Computed values

| formula | space group | method | result |
|---|---|---|---|
| La2YAu | P4mm | r²SCAN | size of the spin moment per yttrium atom with spin-orbit interaction included 0.21 μB |
| CeNi2Sn2 | P4/nmm | r²SCAN | size of the spin moment per cerium atom with spin-orbit interaction included 0.94 μB |
| Ce3CmZr4O14 | R-3m | r2SCAN+U | size of the spin moment per cerium atom with spin-orbit interaction included 0.93 μB; magnitude of the Cm spin magnetic moment with spin-orbit coupling 6.20 μB; net spin moment with SOC 9.80 μB per formula unit |
| MgTi2CoIr2Al2 | P-4m2 | r²SCAN | size of the spin moment per cobalt atom with spin-orbit interaction included 1.56 μB |
| K2Ce2HfS6 | C2/m | r2SCAN+rVV10 | size of the spin moment per cerium atom with spin-orbit interaction included 0.96 μB; net spin moment with SOC 1.98 μB per formula unit |
| Ta2CoRh | P4/mmm | r²SCAN | size of the spin moment per cobalt atom with spin-orbit interaction included 1.48 μB; size of the spin moment per rhodium atom with spin-orbit interaction included 0.25 μB |
| Co5Ni2Pt | Pmmn | r²SCAN | size of the spin moment per cobalt atom with spin-orbit interaction included 2.00 μB; size of the spin moment per nickel atom with spin-orbit interaction included 0.78 μB; size of the spin moment per platinum atom with spin-orbit interaction included 0.40 μB; net spin moment with SOC 11.09 μB per formula unit |
| Ca3EuI8 | R-3m | r2SCAN+rVV10 | size of the spin moment per europium atom with spin-orbit interaction included 6.90 μB; net spin moment with SOC 6.98 μB per formula unit |
| Rb3AmF8 | I4/mmm | r²SCAN | size of the spin moment per americium atom with spin-orbit interaction included 3.59 μB; net spin moment with SOC 3.83 μB per formula unit |
| CuSbO3F | P-1 | r²SCAN | size of the spin moment per copper atom with spin-orbit interaction included 0.66 μB |
| Hf3FeAl3Si2 | P-62m | r²SCAN | size of the spin moment per iron atom with spin-orbit interaction included 1.01 μB |
| ZrTi2AuN | P4/mmm | r²SCAN | size of the spin moment per titanium atom with spin-orbit interaction included 0.40 μB |
| η-W6Co6C | - | r²SCAN | size of the spin moment per cobalt atom with spin-orbit interaction included 1.64 μB; net spin moment with SOC 9.60 μB per formula unit |
| PuS2I2 | C2/m | r2SCAN+rVV10 | size of the spin moment per plutonium atom with spin-orbit interaction included 3.97 μB |
| Ra2NpO2(PO4)2 | C2/m | r²SCAN | size of the spin moment per neptunium atom with spin-orbit interaction included 0.75 μB; net spin moment with SOC 0.94 μB per formula unit |
| PaHSBr | R3m | r2SCAN+rVV10 | size of the spin moment per protactinium atom with spin-orbit interaction included 0.67 μB; net spin moment with SOC 0.94 μB per formula unit |
| Gd2TeSe2 | Immm | r2SCAN+rVV10 | size of the spin moment per gadolinium atom with spin-orbit interaction included 6.97 μB |
| Eu2BiH | P4/nmm | r2SCAN+rVV10 | size of the spin moment per europium atom with spin-orbit interaction included 6.64 μB; net spin moment with SOC 13.98 μB per formula unit |
| TiIr3Ga2 | Cmmm | r²SCAN | size of the spin moment per iridium atom with spin-orbit interaction included 0.17 μB; net spin moment with SOC 0.59 μB per formula unit |
| Hf4CoRh3 | I4/mmm | r²SCAN | size of the spin moment per cobalt atom with spin-orbit interaction included 1.62 μB |
| TlReF6 | R-3m | r²SCAN | size of the spin moment per rhenium atom with spin-orbit interaction included 0.91 μB; net spin moment with SOC 1.94 μB per formula unit |
| RbCaMn2I8 | P-3 | r2SCAN+U+rVV10 | size of the spin moment per manganese atom with spin-orbit interaction included 4.43 μB; net spin moment with SOC 9.10 μB per formula unit |
| BaGd2Te4 | Pnma | r2SCAN+rVV10 | size of the spin moment per gadolinium atom with spin-orbit interaction included 7.00 μB |
| hexagonal PuAl3 | P63/mmc | r²SCAN | size of the spin moment per plutonium atom with spin-orbit interaction included 4.67 μB |
| TiTaFeRu | P4mm | r²SCAN | size of the spin moment per titanium atom with spin-orbit interaction included 0.31 μB; size of the spin moment per tantalum atom with spin-orbit interaction included 0.17 μB; size of the spin moment per iron atom with spin-orbit interaction included 1.65 μB; net spin moment with SOC 0.89 μB per formula unit |
| K2ReBr4Cl2 | C2/m | r2SCAN+rVV10 | size of the spin moment per rhenium atom with spin-orbit interaction included 1.78 μB |
| Fe2Ti3P6O24Te | P1 | r2SCAN+U | size of the spin moment per iron atom with spin-orbit interaction included 3.51 μB; net spin moment with SOC 6.00 μB per formula unit |
| Mn2Ni3Pt2 | C2/m | r²SCAN | size of the spin moment per manganese atom with spin-orbit interaction included 3.78 μB; size of the spin moment per nickel atom with spin-orbit interaction included 0.53 μB |
| TlVI4 | P-1 | r2SCAN+U+rVV10 | size of the spin moment per vanadium atom with spin-orbit interaction included 2.15 μB; net spin moment with SOC 2.03 μB per formula unit |
| Li2NpO3 | Cmmm | r²SCAN | size of the spin moment per neptunium atom with spin-orbit interaction included 2.46 μB |
| Rb2AuF4 | P4/mmm | r²SCAN | size of the spin moment per gold atom with spin-orbit interaction included 0.54 μB |
| Sc6Fe2Pt | Immm | r²SCAN | size of the spin moment per iron atom with spin-orbit interaction included 2.04 μB |